Task: estimate the r²SCAN result for SrMg2CrH8 (P-3m1).
Answer: reflectivity at 450 nm 15 %, reflectivity at 550 nm 14 %, reflectivity at 633 nm 10 % and reflectivity at 650 nm 10 %

Task: estimate the r2SCAN+rVV10 result for FrHgAs (P6_3/mmc).
Answer: reflectivity at 450 nm 39 %, reflectivity at 550 nm 32 %, reflectivity at 633 nm 30 % and reflectivity at 650 nm 30 %